DFT results

| Compound | Symmetry | Method | Conventional cell volume [Å³] | Number of atoms in the cell |
|---|---|---|---|---|
| La2NbO4 | P4/n | r²SCAN | 466.2 | 28 |